Computed values

Calculations on C(0001) [P63/mmc] on top of GeO2(100) [P42/mnm] with r2SCAN+rVV10 (remark: this method failed a lab check: work of separation) yield a work of separation of 0.315 J/m².
With DFT (r2SCAN), we obtain for VRuIrPt (space group Pmmm, orthorhombic) a bulk modulus of 314 GPa.